## Ag4Si2SeSTe4 [Cm]
HSE06 results
density: 5.515 g/cm³
mean distance to the nearest neighbour: 2.468 Å
lattice constant a: 7.489 Å
lattice constant b: 13.22 Å
lattice constant c: 6.747 Å
β of the conventional cell: 91.14 °

## InGaPb2 [P2/c]
r2SCAN results
density: 9.15 g/cm³
cohesive energy: 2.68 eV/atom
states at Fermi level: 0.446 per eV per atom

## Mn1 O3 Sr1 [Pm3̄m]
r2SCAN results
density: 5.81 g/cm³
energy above competing phases: 38 meV/atom
cohesive energy: 5.30 eV/atom

## Au2 In2 Pd1 [R3̄m]
r2SCAN results
remark: elastically unstable
density: 13.2 g/cm³

## Cu2 Te6 Ti1 Tl2 Zr1 [C2/m]
PBEsol results
density: 7.64 g/cm³
energy above competing phases: 12 meV/atom
states at Fermi level: 0.15 per eV per atom

## amorphous Ta77Si23
r2SCAN results
remark: a learned potential made the glass
density: 14.0 g/cm³

## chalcopyrite CuBS₂
r2SCAN results
density: 4.09 g/cm³
energy above competing phases: -15 meV/atom
cohesive energy: 4.43 eV/atom

## C1 O1 Te1 Th2 [P3m1]
r2SCAN+rVV10 results
density: 9.26 g/cm³
energy above competing phases: 49 meV/atom
cohesive energy: 7.15 eV/atom

## PdPtBi2 [Cmcm]
r2SCAN results
density: 13.56 g/cm³
energy above competing phases: 141 meV/atom
cohesive energy: 3.74 eV/atom
states at Fermi level: 0.41 per eV per atom

## Be24 Mg6 S5 Se25 [Pm]
r2SCAN+rVV10 results
density: 4.00 g/cm³
energy above competing phases: 36 meV/atom
cohesive energy: 4.18 eV/atom

## B4 C1 [Cm]
r2SCAN results
density: 2.54 g/cm³
energy above competing phases: -41 meV/atom
cohesive energy: 6.58 eV/atom
experiment: B4 C1 (R-3m): density = 2.5 g/cm³ (fibre), cohesive energy = 3020 kJ/mol

## ZnSb2O4 [P42/mbc]
r2SCAN results
density: 5.68 g/cm³
energy above competing phases: -8 meV/atom
cohesive energy: 4.04 eV/atom

## BaPdIn3 [Cmcm]
r2SCAN results
density: 7.21 g/cm³
energy above competing phases: 2 meV/atom
cohesive energy: 3.30 eV/atom
states at Fermi level: 0.36 per eV per atom

## (HfO₂)₀.₅₂₂(Y₂O₃)₀.₁₆₁(ZrO₂)₀.₂₃₆(Sc₂O₃)₀.₀₈₁ glass
r2SCAN+rVV10 results
remark: a learned potential made the glass
density: 7.087 g/cm³
Young's modulus: 147.205 GPa
mean coordination of the cations: 6.484
mean bond length: 2.170 Å
formation energy: -3.774 eV/atom

## Pd1 S1 Se1 [P2₁2₁2₁]
vdW-DF3-opt2 results
density: 5.95 g/cm³
energy above competing phases: 35 meV/atom

## Si2 Ta1 Zr2 [Cmmm]
r2SCAN results
density: 7.96 g/cm³
energy above competing phases: 73 meV/atom
cohesive energy: 6.54 eV/atom
states at Fermi level: 0.41 per eV per atom

## Mg3SbN [P63/mmc]
r2SCAN results
density: 4.14 g/cm³
energy above competing phases: 10 meV/atom
cohesive energy: 3.24 eV/atom

## La1 Mg2 Si2 [P4/mmm]
r2SCAN results
density: 3.73 g/cm³
energy above competing phases: -26 meV/atom
cohesive energy: 3.86 eV/atom
states at Fermi level: 0.30 per eV per atom

## ordered HgSe₀.₅S₀.₅ [P4̄m2]
r2SCAN results
density: 7.66 g/cm³
energy above competing phases: 23 meV/atom
cohesive energy: 1.83 eV/atom
states at Fermi level: 0.01 per eV per atom

## amorphous Al53Si47 oxide
r2SCAN+rVV10 results
remark: a learned potential made the glass
density: 2.66 g/cm³

## Ru3Sn4Sb3 [Im-3m]
r2SCAN+rVV10 results
density: 9.26 g/cm³
cohesive energy: 4.47 eV/atom
states at Fermi level: 0.029 per eV per atom

## Mo1 O8 V2 [C2/m]
r2SCAN+rVV10 results
density: 3.97 g/cm³
energy above competing phases: 73 meV/atom
cohesive energy: 5.80 eV/atom

## Os4 Ru5 Sb4 Ti7 [R3m]
r2SCAN results
density: 10.71 g/cm³
energy above competing phases: 25 meV/atom
cohesive energy: 6.00 eV/atom

## glassy Fe₈₅B₁₅ (at.%)
r2SCAN results
remark: a learned potential made the glass
density: 7.42 g/cm³